Simulation summary

compound & space group & system & method & DOS within ~0.4 eV of E$_{F}$ [states/eV per atom] \\
\hline
Nb$_{2}$GaN & P6$_{3}$/mmc, #194 & Zn$_\text{Ga}$, 25% Zn doping & HSE06 & 0.382 \\